Simulation summary

r²SCAN gives TiVSb in Pmmn an energy above hull of 20 meV/atom, a cohesive energy of 4.38 eV/atom, a states at Fermi level of 0.41 per eV per atom, an unenhanced Sommerfeld coefficient of 2.91 mJ/(mol K²), a density of 6.82 g/cm³ and a formation energy with spin-orbit coupling of -0.415 eV/atom.

r2SCAN+U gives Co5AlO8 in R-3m, #166 an isochoric heat capacity (50 K) of 14 J/(mol K), an isochoric heat capacity (100 K) of 63 J/(mol K), an isochoric heat capacity (200 K) of 169 J/(mol K), an isochoric heat capacity (298 K) of 239 J/(mol K), an isochoric heat capacity (600 K) of 315 J/(mol K) and an isochoric heat capacity (1000 K) of 336 J/(mol K).

r²SCAN predicts that Mg2Ir5B2As in P4/mbm, #127 has an energy above hull of 22 meV/atom, a cohesive energy of 5.89 eV/atom, a states at Fermi level of 0.27 per eV per atom, an unenhanced Sommerfeld coefficient of 6.3 mJ/(mol K²), a density of 14.05 g/cm³ and a formation energy with spin-orbit coupling of -0.436 eV/atom.

PBEsol+DMFT gives the NiCuTe (0 0 1) surface in P4/nmm, #129 (thickness t = 5.8 Å) an electronic heat capacity coefficient γ of 6.828 mJ/(mol K²).

r²SCAN predicts that rhombohedral NiS has an energy above hull of 32 meV/atom, a cohesive energy of 4.26 eV/atom, a states at Fermi level of 0.38 per eV per atom, an unenhanced Sommerfeld coefficient of 1.78 mJ/(mol K²) and a density of 5.43 g/cm³. Experimentally, NiS (R3m) has a cohesive energy of 4.12 eV per atom (millerite) and a density of 5.5 g/cm³ (millerite, specific gravity). Experimentally, NiS (NiAs type, P63/mmc) has a Sommerfeld coefficient of 6 mJ/(mol K²) (approximate, metallic high-temperature or high-pressure phase).

GGA-PBEsol gives NbCoSi in F-43m, #216 a lowest optical phonon at the zone centre (negative if imaginary) of 292.8 cm⁻¹, a mean linear thermal expansion coefficient at 300 K of 5.736 10⁻⁶/K, a mean Grüneisen parameter at 300 K of 1.453, a heat capacity at constant pressure at 300 K of 65.25 J/(mol K), an entropy at 298.15 K of 65.64 J/(mol K) and a birefringence (extraordinary less ordinary index) of 0.000.

r2SCAN+U predicts that CoAsO4 in I41md, #109 has an isochoric heat capacity (50 K) of 4.2 J/(mol K), an isochoric heat capacity (100 K) of 25.8 J/(mol K), an isochoric heat capacity (200 K) of 69.0 J/(mol K), an isochoric heat capacity (298 K) of 97.8 J/(mol K), an isochoric heat capacity (600 K) of 132.6 J/(mol K) and an isochoric heat capacity (1000 K) of 142.8 J/(mol K).

r²SCAN predicts that La2Pt3AgGe4 in P-4m2, #115 has an energy above hull of 14 meV/atom, a cohesive energy of 5.24 eV/atom, a states at Fermi level of 0.45 per eV per atom, an unenhanced Sommerfeld coefficient of 10.5 mJ/(mol K²), a density of 10.58 g/cm³ and a formation energy with spin-orbit coupling of -0.902 eV/atom.